Compound & Symmetry & Theory & Remark & Result \\
\hline
h-scandium nitride & - & PET-MAD-S 1.6 (machine-learned potential) & - & unit-cell volume 53.26 Å³; number of formula units Z 2 \\
ZrTi7O16 & P1 & r²SCANh & - & conventional cell volume 262.6 Å³; number of formula units Z 1 \\
triclinic Cd$_2$MgS$_2$Se & P1 & HSE06 & - & unit cell volume (Z = 2) 244.0 Å³ \\
tetragonal ordered HgCl$_{0.5}$I$_{0.5}$ & I4mm & r2SCAN & - & unit cell volume (8 atoms) 267.4 Å³ \\
RhNiAl2 & P4/mmm & PBEsol & - & unit cell volume (Z = 1) 49.93 Å³ \\
tetragonal SnMnCu$_2$Te$_4$ & I$\bar{4}$2m & r2SCAN & - & volume of the unit cell (Z = 2) 468.4 Å³; volume per atom 29.27 Å³ \\
orthorhombic PbSc & Cmcm & LDA & - & unit cell volume 190.2 Å³; number of atoms in the cell 8 \\
B2 nickel monoaluminide & - & PBE & - & conventional cell volume 24.22 Å³; number of formula units Z 1 \\
orthorhombic Sn$_2$Pd$_3$Ag$_3$ & Pmm2 & r2SCAN & - & unit cell volume (8 atoms) 137.6 Å³ \\
gamma′-Co$_3$Ta & - & PBE & - & volume of the unit cell 48.04 Å³; number of formula units Z 1; volume per atom 12.01 Å³ \\
orthorhombic Nb$_5$Ti$_5$P$_6$ & Amm2 & r2SCAN & - & volume of the conventional unit cell (Z = 2) 471.7 Å³; volume per atom 14.74 Å³ \\
monoclinic Ca$_5$N$_2$S$_2$ & C2/m & vdW-DF3-opt2 & - & unit cell volume (18 atoms) 366.0 Å³ \\
rhombohedral BiSb$_3$Te$_6$ & R3m & PET-OMat-S+D3(BJ) (machine-learned potential) & - & volume of the unit cell (hexagonal axes) 972.6 Å³; number of formula units Z 3 \\
tetragonal Si$_2$CGe & I$\bar{4}$2d & PET-OMat-S (machine-learned potential) & - & unit cell volume (16 atoms) 241.7 Å³ \\
MnCoLi2 & P4/mmm & HSE06 & doubtful & volume of the conventional unit cell 60.58 Å³; number of atoms in the cell 4 \\
orthorhombic GaMg$_2$Si & Amm2 & PBEsol & - & volume of the unit cell (Z = 2) 152.4 Å³ \\
Ba2GeS3F2 & Pnma & r2SCAN & - & volume of the conventional unit cell 737.0 Å³; number of atoms in the cell 32; volume per atom 23.03 Å³ \\
monoclinic MoWNb$_2$C$_4$ & Cm & HSE06 & - & volume of the unit cell 172.5 Å³; number of formula units Z 2 \\
monoclinic Al$_2$GaIn$_3$Mn$_6$ & Cm & r2SCAN & - & unit cell volume 390.4 Å³; number of atoms in the cell 24; volume per atom 16.27 Å³ \\
NaSn2(AsO4)3 & R-3c & r2SCAN & - & unit cell volume (hexagonal axes) 1601 Å³; number of atoms in the cell 108 \\
tetragonal Al$_2$Fe$_4$WTi & P4/mmm & r²SCANh & - & unit cell volume (8 atoms) 95.52 Å³ \\
AgIn27As27I & R3 & HSEsol & - & unit-cell volume (hexagonal axes) 4633 Å³; number of formula units Z 3 \\
Ca5In2Te6 & R-3m & r2SCAN & - & cell volume (hexagonal axes) 1299 Å³; number of formula units Z 3 \\
orthorhombic CuUKTe$_3$ & Cmcm & PBEsol & - & volume of the unit cell 732.2 Å³; number of formula units Z 4 \\
TaPt3 & I4/mmm & r2SCAN & - & volume of the unit cell (16 atoms) 250.2 Å³; volume per atom 15.64 Å³ \\
tetragonal TiBaLi$_2$O$_4$ & I$\bar{4}$2m & HSE06 & - & cell volume V 212.2 Å³; number of formula units Z 2 \\
monoclinic PbSn$_2$MgTe$_4$ & P2/m & BEEF-vdW & - & unit-cell volume 264.9 Å³; number of formula units Z 1; volume per atom 33.12 Å³ \\
tetragonal In$_2$CuAu$_6$ & P4$_2$/mnm & PET-OMat-S (machine-learned potential) & - & unit cell volume 326.5 Å³; number of formula units Z 2 \\
CuZnO2 & P3m1 & PBEsol & - & cell volume (Z = 3) 137.3 Å³ \\
cubic AlPtV & F$\bar{4}$3m & optB88-vdW & - & volume of the unit cell (Z = 4) 203.7 Å³ \\
Tl6PbCl8 & R-3 & r²SCAN+rVV10 & - & unit cell volume (hexagonal axes, Z = 3) 1408 Å³; volume per atom 31.29 Å³ \\
rhombohedral AlIn$_3$P$_2$As$_2$ & R3m & PBEsol & - & volume of the conventional unit cell (hexagonal axes) 610.5 Å³; number of formula units Z 3; volume per atom 25.44 Å³ \\